DFT results

When hexagonal WS$_{2}$(0001) on monoclinic As$_{2}$Te$_{3}$(201) is calculated with r2SCAN+rVV10, the work of separation is 0.24 J/m², the shortest distance across is 3.40 Å and the interface dipole is 0.09 eV.

We ran r2SCAN+rVV10 on Mg$_{3}$Sb$_{2}$ (Fdd2) and found that its electron density of states mass is 0.68 m_e, its effective density of conduction states at 300 K is 1.4e+19 per cm³, its distance to the next conduction band is 1.03 eV, its hole mass is 0.73 m_e, its hole density of states mass is 1.9 m_e and its effective density of valence states at 300 K is 6.4e+19 per cm³. In the lab, Mg3Sb2 (hexagonal, P-3m1) shows a hole mass of 0.57 m_e (density-of-states).

We ran r2SCAN+U and HSE06 on CrMn$_{2}$O$_{5}$ (P2/c) and found that its static dielectric constant is 14.4.

We ran r2SCAN with HSE06 band edges on Bi vacancy in ErBi2O4Cl (P4/mmm) (remark: further charges may be stable) and found that its zero phonon line (electron capture at charge -2) is 1.32 eV, its relaxation energy (electron capture at charge -2) is 1.02 eV, its mean phonon energy (electron capture at charge -2) is 41 meV, its lower bound on the Huang Rhys factor (electron capture at charge -2) is 25.2 and its classical barrier to nonradiative capture (electron capture at charge -2) is 0.02 eV.

When CrLiSe$_{2}$ (P$\bar{3}$m1) is calculated with TPSS, the volume is 18.1 Å³ per atom.

We ran r²SCAN on Gd$_{3}$RbF$_{10}$ (P6$_{3}$mc) and found that its energy above hull is 0.0 meV/atom, its cohesive energy is 5.77 eV/atom and its density is 6.06 g/cm³.

We ran DD-RSH-CAM on interstitial H in LaSb3Te6 (P21/m) and found that its transition level above valence band (+1/-1) is 0.41 eV and its transition level below conduction band (+1/-1) is 0.33 eV.

When WBa$_{3}$N$_{4}$ (I$\bar{4}$3m) is calculated with the Bethe-Salpeter equation (on r2SCAN's bands), the binding energy of the lowest singlet exciton by the Bethe-Salpeter equation is 0.204 eV, the height of the lowest singlet exciton above the lowest triplet is 18.9 meV, the best-polarised oscillator strength of the first bright exciton is 0.7 per nm³, the total oscillator strength of the first bright exciton is 0.68 per nm³, the separation of the lowest singlet from the first that isn't dark is 3 meV and the separation of the first bright exciton from the lowest singlet is 3.0 meV.